Simulation summary

Formula & Space group & Theory & Result \\
\hline
LiRhPdZn & F-43m & r²SCAN+rVV10 & unit cell volume 206.8 Å³; number of formula units Z 4 \\
RbK3Cl4 & I4/m & r²SCAN+rVV10 & cell volume V (64 atoms) 2134 Å³; volume per atom 33.35 Å³ \\
Ti5Ga2Si2 & Cmce & r²SCAN & unit cell volume (Z = 4) 572.8 Å³ \\
Ga2S3 & Imm2 & LDA & volume of the conventional unit cell 203.7 Å³; number of atoms in the cell 10 \\
TaVCo2Sb2 & P-4m2 & r²SCAN & unit cell volume 102.3 Å³; number of formula units Z 1 \\
KTlO & R3m & r²SCAN+rVV10 & cell volume (hexagonal axes, 9 atoms) 195.7 Å³ \\
HgZnS2 & P3m1 & PBE+D3(BJ) & unit cell volume 90.04 Å³; number of formula units Z 1 \\
CaTe3O8 & P42/m & r²SCAN+rVV10 & conventional cell volume (Z = 2) 302.9 Å³; volume per atom 12.62 Å³ \\